When triclinic FePSe3 (space group P-1) is calculated with r2SCAN+rVV10, the net moment per formula unit is 0.00 μB. We ran r2SCAN meta-GGA on trigonal Ag7Au2 (space group P-31m) and found that its total spin moment is 0.00 μB per formula unit. When monoclinic AgCd2GaSe2S2 (space group Cm) is calculated with r2SCAN+rVV10, the magnetic moment is 0.00 μB per formula unit. When monoclinic RbAgIn2Te4 (space group C2/c) is calculated with r2SCAN meta-GGA, the total magnetic moment per formula unit is 0.00 μB. We ran r2SCAN meta-GGA on rhombohedral LiY2CuSe4 (space group R-3m) and found that its net magnetic moment is 0.00 μB/formula unit. We ran r2SCAN meta-GGA on hexagonal ReRuP (space group P-62m) and found that its total spin moment per formula unit is 0.00 μB. When tetragonal PbSbO2Br (space group I4mm) is calculated with rev-vdW-DF2, the magnetic moment is 0.00 μB per formula unit. We ran DFT (PBEsol) on Li2MoF6 (space group P312) (remark: another spin order may be lower) and found that its net moment per formula unit is 2.00 μB. We ran r2SCAN meta-GGA on cubic Co7NiSi16 (space group Fm-3m) and found that its total magnetic moment per formula unit is 0.00 μB. When orthorhombic CsGdZnTe3 (space group Cmcm) is calculated with r2SCAN+rVV10, the magnetic moment is 0.00 μB per formula unit. When cubic PtInSb (space group F-43m) is calculated with r2SCAN meta-GGA, the net moment m per formula unit is 0.00 μB. When tetragonal MgSnN2 (space group P4/m) is calculated with HSE06 hybrid DFT, the net moment is 0.00 μB/formula unit.